MgSn [Pmmn] by r2SCAN -> Sn 5s partial density of states at the Fermi level per eV per Sn atom 0.070, Sn 5p partial density of states at the Fermi level per eV per Sn atom 0.41
UCu4Ag [F-43m] by r2SCAN -> U 6d partial density of states at the Fermi level per eV per U atom 0.74, U 5f partial density of states at the Fermi level per eV per U atom 1.82, Cu 3d partial density of states at the Fermi level per eV per Cu atom 0.11, Ag 4d partial density of states at the Fermi level per eV per Ag atom 0.036
BaSr2Pd2 [P4/mbm] by r2SCAN -> Ba 5d partial density of states at the Fermi level per eV per Ba atom 0.41, Sr 4d partial density of states at the Fermi level per eV per Sr atom 0.19, Pd 4d partial density of states at the Fermi level per eV per Pd atom 0.054
Cu6GaSi [Pmm2] by r2SCAN -> Cu 3d partial density of states at the Fermi level per eV per Cu atom 0.11, Ga 4s partial density of states at the Fermi level per eV per Ga atom 0.085, Ga 4p partial density of states at the Fermi level per eV per Ga atom 0.44, Si 3p partial density of states at the Fermi level per eV per Si atom 0.40
Ti4ZnBi2 [I4/mcm] by r2SCAN -> Ti 3d partial density of states at the Fermi level per eV per Ti atom 0.93, Zn 3d partial density of states at the Fermi level per eV per Zn atom 0.034, Bi 6s partial density of states at the Fermi level per eV per Bi atom 0.013, Bi 6p partial density of states at the Fermi level per eV per Bi atom 0.13
Mg6IrPd5 [Cmmm] by r2SCAN -> Ir 5d partial density of states at the Fermi level per eV per Ir atom 0.25, Pd 4d partial density of states at the Fermi level per eV per Pd atom 0.17
Ba3Ir4Zn4 [I-43m] by r2SCAN -> Ba 5d partial density of states at the Fermi level per eV per Ba atom 0.035, Ir 5d partial density of states at the Fermi level per eV per Ir atom 0.075, Zn 3d partial density of states at the Fermi level per eV per Zn atom 0.002
WCr4Pt [F-43m] by r2SCAN -> W 5d partial density of states at the Fermi level per eV per W atom 1.29, Cr 3d partial density of states at the Fermi level per eV per Cr atom 1.04, Pt 5d partial density of states at the Fermi level per eV per Pt atom 0.75
VCoB3 [Cmcm] by r2SCAN -> V 3d partial density of states at the Fermi level per eV per V atom 0.94, Co 3d partial density of states at the Fermi level per eV per Co atom 0.55, B 2p partial density of states at the Fermi level per eV per B atom 0.053
Y2FeNiAl4 [Amm2] by r2SCAN -> Y 4d partial density of states at the Fermi level per eV per Y atom 0.72, Fe 3d partial density of states at the Fermi level per eV per Fe atom 0.91, Ni 3d partial density of states at the Fermi level per eV per Ni atom 0.39, Al 3p partial density of states at the Fermi level per eV per Al atom 0.33
Cu2Ag5 [I4/mmm] by r2SCAN -> Cu 3d partial density of states at the Fermi level per eV per Cu atom 0.085, Ag 4d partial density of states at the Fermi level per eV per Ag atom 0.040
Ti2Ni9Pt [P4/mmm] by r2SCAN -> Ti 3d partial density of states at the Fermi level per eV per Ti atom 0.31, Ni 3d partial density of states at the Fermi level per eV per Ni atom 0.84, Pt 5d partial density of states at the Fermi level per eV per Pt atom 1.07